DFT results

We ran DFT (r2SCAN) on Ba2LaB18 in P4/mmm and found that its electrons per atom (filled shells, Ba 5p) is 5.9, its band centre from the Fermi level (filled shells, Ba 5p) is -12.91 eV, its electrons per atom (filled shells, La 5d) is 1.6, its band centre from the Fermi level (filled shells, La 5d) is -4.53 eV, its electrons per atom (filled shells, La 4f) is 0.2 and its band centre from the Fermi level (filled shells, La 4f) is -2.91 eV.

We ran DFT (r2SCAN) on monoclinic rubidium bismuth molybdate in P2<sub>1</sub>/c and found that its electrons per atom (filled shells, Rb 4p) is 6.0, its band centre from the valence band top (filled shells, Rb 4p) is -8.28 eV, its electrons per atom (filled shells, Bi 6s) is 1.8, its band centre from the valence band top (filled shells, Bi 6s) is -7.87 eV, its electrons per atom (filled shells, Bi 6p) is 1.1 and its band centre from the valence band top (filled shells, Bi 6p) is -4.02 eV.

When triclinic C<sub>24</sub>H<sub>32</sub>Lu<sub>2</sub>O<sub>22</sub> in P-1 is calculated with r²SCAN+rVV10, the electrons per atom (filled shells, C 2p) is 2.6, the band centre from the valence band top (filled shells, C 2p) is -4.38 eV, the electrons per atom (filled shells, O 2p) is 4.8 and the band centre from the valence band top (filled shells, O 2p) is -3.48 eV.

We ran DFT (r2SCAN) on SrCaPt8B2 in P6/mmm and found that its electrons per atom (filled shells, Pt 5d) is 9.0, its band centre from the Fermi level (filled shells, Pt 5d) is -3.30 eV, its electrons per atom (filled shells, B 2p) is 2.6 and its band centre from the Fermi level (filled shells, B 2p) is -5.33 eV.

We ran r²SCAN+U+rVV10 on triclinic RbLiCuBr<sub>4</sub> in P-1 and found that its electrons per atom (filled shells, Rb 4p) is 6.0, its band centre from the valence band top (filled shells, Rb 4p) is -9.37 eV, its electrons per atom (filled shells, Cu 3d) is 9.5, its band centre from the valence band top (filled shells, Cu 3d) is -3.22 eV, its electrons per atom (filled shells, Br 4p) is 5.6 and its band centre from the valence band top (filled shells, Br 4p) is -1.40 eV.

We ran DFT (r2SCAN) on tetragonal Ti<sub>2</sub>CoIr<sub>2</sub>CuGa<sub>2</sub> in P-4m2 and found that its electrons per atom (filled shells, Ti 3d) is 2.9, its band centre from the Fermi level (filled shells, Ti 3d) is -2.65 eV, its electrons per atom (filled shells, Co 3d) is 7.8, its band centre from the Fermi level (filled shells, Co 3d) is -2.40 eV, its electrons per atom (filled shells, Ir 5d) is 8.0 and its band centre from the Fermi level (filled shells, Ir 5d) is -3.41 eV.

When tetragonal Ba<sub>2</sub>Pt<sub>4</sub>AgAs<sub>3</sub> in P-4m2 is calculated with DFT (r2SCAN), the electrons per atom (filled shells, As 4s) is 1.7, the band centre from the Fermi level (filled shells, As 4s) is -11.55 eV, the electrons per atom (filled shells, As 4p) is 3.8 and the band centre from the Fermi level (filled shells, As 4p) is -4.02 eV.

We ran DFT (r2SCAN) on tetragonal ThRu<sub>2</sub>Si<sub>2</sub> in I4/mmm and found that its electrons per atom (filled shells, Th 6d) is 2.7, its band centre from the Fermi level (filled shells, Th 6d) is -2.98 eV, its electrons per atom (filled shells, Th 5f) is 0.5, its band centre from the Fermi level (filled shells, Th 5f) is -2.10 eV, its electrons per atom (filled shells, Ru 4d) is 7.5 and its band centre from the Fermi level (filled shells, Ru 4d) is -2.65 eV.